Simulation summary

Crystal & Symmetry & Theory & Calculated electronic band gap [eV] & expt. \\
\hline
cubic ZnTe & F$\bar{4}$3m & HSE06@PBE & 2.2 & band gap = 2.26 eV (cubic, 300 K) \\